{"formula": "ordered In0.75Ga0.25N", "sg": "Cm", "xc": "r2SCAN meta-GGA", "percent change in lattice parameter a per 1% change in volume": 0.33, "percent change in lattice parameter b per 1% change in volume": 0.36, "relative change in cell parameter c (%) for a relative volume change of 1%": 0.32}
{"formula": "ordered W0.25Mo0.75Te1.5Se0.5", "sg": "P-6m2", "case": "mobile holes (h⁺)", "xc": "r²SCAN+SOC", "remark": "The undoped crystal's own electrons and holes change the coefficient by 10 μV/K or more up to 10¹⁹ per cm³ at 600 K and up to 10²⁰ at 900 K, and the second set's often at heavier doping and lower temperature too. Those values, of which some even have their sign reversed, hang on the gap, and on giving electrons and holes the same relaxation time. r2SCAN usually makes a gap too narrow", "S (300 K, doping 1e+18 cm⁻³) [uV/K]": 556, "S (300 K, doping 1e+19 cm⁻³) [uV/K]": 359, "S (300 K, doping 1e+20 cm⁻³) [uV/K]": 172, "S (300 K, doping 1e+21 cm⁻³) [uV/K]": 44}
{"formula": "ordered In0.5Ga0.5N", "sg": "I-42d", "case": "N vacancy (V_{N})", "xc": "r²SCAN with HSE06 band edges", "remark": "further charges may be stable", "zero-phonon line for electron capture in charge state +2 [eV]": 1.19, "lattice reorganization energy λ (e⁻ capture, initial q = +2) [eV]": 0.52, "avg. phonon energy (e⁻ capture at q = +2) [meV]": 32, "lower bound to the Huang-Rhys S factor for electron capture at a centre in charge state +2": 16.0, "configuration-coordinate crossing-point barrier for electron capture by the +2 charge state [eV]": 0.21, "PL peak position for radiative electron capture by the +2 charge state [eV]": 0.67}
{"formula": "SrAuZnGa2", "sg": "I-4m2", "xc": "r2SCAN meta-GGA", "450 nm reflectance [%]": 50, "550 nm reflectance [%]": 57, "633 nm reflectance [%]": 58, "650 nm reflectance [%]": 58}
{"formula": "MgTi2O4", "sg": "I41/a", "xc": "r²SCAN+U", "density ρ [g/cm^3]": 3.88, "E_compound − E_competing phases [meV atom⁻¹]": -12, "measured": "MgTi2O4 (spinel, Fd-3m): density 4.05 g/cm³ (pycnometry)"}
{"formula": "Na2BeB2O5", "sg": "C2/c", "xc": "r2SCAN meta-GGA", "energy above the convex hull [meV atom⁻¹]": 0.0, "cohesive energy [eV atom⁻¹]": 5.81, "density ρ [g/cm^3]": 2.53}
{"formula": "Ge2VO6", "sg": "C2/c", "xc": "r²SCAN+U", "Ge 4s orbital occupancy per atom": 0.5, "Ge 4s-band center vs. VBM (occupied states) [eV]": -8.78, "Ge 4p orbital occupancy per atom": 0.9, "Ge 4p-band center vs. VBM (occupied states) [eV]": -5.58, "V 3d orbital occupancy per atom": 2.9, "V 3d-band center vs. VBM (occupied states) [eV]": -3.64}
{"formula": "Ta5Mo3", "sg": "C2/m", "xc": "GGA-PBEsol", "Debye temperature from elastic constants [K]": 311.3}
{"formula": "YSiF7", "sg": "P21", "xc": "r2SCAN meta-GGA", "stiffness coefficient c46 [GPa]": 3.8}
{"formula": "ordered AgInSe1.5S0.5", "sg": "Pm", "case": "+1% uniaxial strain along [010]", "xc": "optB86b-vdW", "calculated E_gap [eV]": 0.00}
{"formula": "ordered CuIn0.5Ga0.5O2", "sg": "P-3m1", "case": "In-on-Cu antisite defect (In_{Cu}), in the growth that favours it most", "xc": "r²SCAN with HSE06 band edges", "remark": "further charges may be stable", "ΔE_f(q = +2) with the Fermi energy at the VBM [eV]": 0.86, "ΔE_f(q = +1) with the Fermi energy at the VBM [eV]": 1.52, "ΔE_f(q = 0) with the Fermi energy at the VBM [eV]": 2.76}
{"formula": "Sc2PtZn16", "sg": "R3m", "xc": "r2SCAN meta-GGA", "shortest Zn–Zn bond length [Å]": 2.48, "Pt–Zn nearest-neighbor distance [Å]": 2.62, "Sc–Pt nearest-neighbor distance [Å]": 2.94, "Sc–Zn nearest-neighbor distance [Å]": 2.98}